Calculated properties

When Pb3CGe2 (P3m1) is calculated with DFT (LDA), the volume of the conventional unit cell is 160.9 Å³ and the number of atoms in the cell is 6.
When Ca₂Hg₆S₅Se₃ (P3m1) is calculated with vdW-DF2, the volume of the conventional unit cell is 512.9 Å³ and the number of formula units Z is 1.
We ran DFT (r2SCAN) on FeCo₃ intermetallic (Immm) and found that its volume of the conventional unit cell (Z = 2) is 89.44 Å³.
We ran MS0 on V₅Mo₃ intermetallic (Cmmm) and found that its volume of the conventional unit cell is 225.8 Å³ and its number of formula units Z is 2.
When SnGeSiO₆ (P312) is calculated with SevenNet-l3i5 (machine-learned potential), the volume of the conventional unit cell (Z = 1) is 89.69 Å³.
When lanthanum copper oxyselenide (LaCuOSe) (P4/nmm) is calculated with DFT-PBEsol, the volume of the conventional unit cell (8 atoms) is 139.4 Å³.
When w-BN (P63mc) is calculated with MACE-MPA-0 (machine-learned potential), the volume of the conventional unit cell (Z = 2) is 23.41 Å³.
We ran optB88-vdW on the hafnium titanium telluride Hf₂TiTe₆ (P3̄m1) and found that its volume of the conventional unit cell is 274.7 Å³, its number of formula units Z is 1 and its volume per atom is 30.52 Å³.